Calculated properties

Calculations on CoNi₅ (#123) with EAM (force field) yield a cell volume of 67.67 Å³ and a number of atoms in the cell of 6. Calculations on MnCoGe (#186) with r2SCAN meta-GGA yield a cell volume (Z = 2) of 77.16 Å³. With vdW-DF-C09, we obtain for K₂NaLiSSe (#25) a cell volume of 149.2 Å³ and a number of atoms in the cell of 6. Calculations on murdochite-type Mg₆MnO₈ with DFT (PBEsol) yield a cell volume of 585.4 Å³ and a number of atoms in the cell of 60. With r2SCAN+rVV10, we obtain for RbNaSn₂Sb₂ (#156) a cell volume (6 atoms) of 207.5 Å³. Calculations on GeBi₄Te₇ (#164) with DFT-LDA yield a cell volume of 373.3 Å³ and a number of atoms in the cell of 12. With PET-OMat-S (machine-learned potential), we obtain for Mg₂Zn₃SSe₄ (#160) a cell volume (hexagonal axes, 30 atoms) of 725.7 Å³. With r2SCAN+D3(BJ), we obtain for C8H4As2 (P21/c) a cell volume (28 atoms) of 414.0 Å³.